Simulation summary

Q: What does r²SCAN give for CaSb2S2F4 (I4/mmm, tetragonal)?
A: The conventional cell volume is 283.1 Å³ and the number of formula units Z is 2.

Task: estimate the rev-vdW-DF2 result for tetrarooseveltite (bismuth(III) arsenate).
Answer: unit cell volume 309.4 Å³, number of atoms in the cell 24 and volume per atom 12.89 Å³